* Tl3TaSe4 [I-43m, no. 217]: r2SCAN+rVV10 unit cell volume (16 atoms) 489.8 Å³, volume per atom 30.61 Å³
* Sr3N2 [P-3m1, no. 164]: r²SCAN unit cell volume (Z = 1) 126.5 Å³
* Zr2GaN [P6_3/mmc, no. 194]: r²SCAN unit cell volume 128.9 Å³, number of formula units Z 2
* LaSi2 [I4/mmm]: r²SCAN unit cell volume 156.8 Å³, number of formula units Z 2
* wurtzite AlN [P63mc]: DFT-LDA unit cell volume 40.84 Å³, number of formula units Z 2
* W5MoN6 [P-6m2, no. 187]: GGA-PBE unit cell volume (Z = 1) 124.3 Å³
* Lu4CS3 [Cmmm, no. 65]: r²SCAN unit cell volume 296.3 Å³, number of formula units Z 2
* NbAl2C2 [R-3m, no. 166]: r2SCAN+SOC unit cell volume (hexagonal axes, Z = 3) 178.4 Å³
* LiLa2US6 [P2_1/c, no. 14]: r²SCAN unit cell volume 474.4 Å³, number of atoms in the cell 20
* WMo3S6Se2 [P3m1, no. 156]: PBE+D3(BJ) unit cell volume 214.2 Å³, number of formula units Z 1, volume per atom 17.85 Å³
* PdAgCuS4 [Imma]: BEEF-vdW unit cell volume (28 atoms) 549.1 Å³
* AlB2-type TiB2: GGA-PBEsol unit cell volume (Z = 1) 25.15 Å³, volume per atom 8.383 Å³
* InGa2As3 [Imm2]: GGA-PBE unit cell volume 306.7 Å³, number of formula units Z 2
* CrNbS4 [P-6m2, no. 187]: rVV10 (remark: doubtful) unit cell volume 110.4 Å³, number of atoms in the cell 6
* Bi2In2Te5S [Pm, no. 6]: rVV10 unit cell volume 326.9 Å³, number of atoms in the cell 10
* TiNb2MoCo8 [P-4m2, no. 115]: PET-OMat-S (machine-learned potential) unit cell volume (Z = 1) 148.5 Å³
* Ag3Cu3Al2 [Pm, no. 6]: PET-OMAD-S (machine-learned potential) unit cell volume (8 atoms) 113.0 Å³
* Zn3PdAg [C2/c]: PET-OMAD-S (machine-learned potential) unit cell volume (20 atoms) 287.2 Å³
* Li2RhScO4 [P-3m1, no. 164]: LAK unit cell volume 99.34 Å³, number of atoms in the cell 8, volume per atom 12.42 Å³
* AlAsO4 [F-43m]: PBE0-1/3 unit cell volume 472.2 Å³, number of formula units Z 4, volume per atom 19.67 Å³
* Rh [R-3m, no. 166]: r2SCAN+D3(BJ) unit cell volume (hexagonal axes) 122.2 Å³, number of atoms in the cell 9, volume per atom 13.58 Å³
* Sc2B2AlN5 [R3m, no. 160]: optB88-vdW unit cell volume (hexagonal axes) 254.1 Å³, number of formula units Z 3
* MgCdTe2 [P4/mmm]: MACE-MPA-0 (machine-learned potential) unit cell volume 112.5 Å³, number of formula units Z 1
* SrGeO3 [P-1, no. 2]: r²SCAN unit cell volume 904.2 Å³, number of formula units Z 12
* AgIn3Sb2Te2 [P-4m2, no. 115]: GAM unit cell volume 305.3 Å³, number of formula units Z 1, volume per atom 38.16 Å³
* SrCaAs2 [P-6m2, no. 187]: BEEF-vdW unit cell volume 118.6 Å³, number of atoms in the cell 4, volume per atom 29.66 Å³
* VWS4 [Amm2]: BEEF-vdW unit cell volume 232.9 Å³, number of formula units Z 2
* HfTi2MoN4 [P2/m, no. 10]: r²SCAN unit cell volume (Z = 2) 163.3 Å³
* Cu2CdO4 [I4_1/a, no. 88]: r2SCAN+U+rVV10 unit cell volume 294.8 Å³, number of formula units Z 4
* ScPd2Ga4 [R-3m]: PET-OMAD-S (machine-learned potential) unit cell volume (hexagonal axes, Z = 3) 344.0 Å³
* MnNi [Cmmm, no. 65]: PET-OMat-S (machine-learned potential) unit cell volume 137.3 Å³, number of formula units Z 6, volume per atom 11.44 Å³
* bcc Cu: MACE-MPA-0 (machine-learned potential) unit cell volume (2 atoms) 24.23 Å³